Computed values

According to r2SCAN, Se in place of Si at the interface of NiSi(100) on Si(111) (1.3×10¹⁴ per cm²) (remark: an idealized interface; this method failed its lab check) has a shift of the electron barrier (doped less clean) of 0.00 eV.

According to HSE06, TiSi(001)/Si(111) contact with C dopant atoms on interfacial Si sites (1.95×10¹⁴ per cm²) (remark: another sort of site lies lower; a lone dopant may differ; an idealized interface; the same calculation in r2SCAN failed its lab check) has a shift of the electron barrier (doped less clean) of 0.00 eV.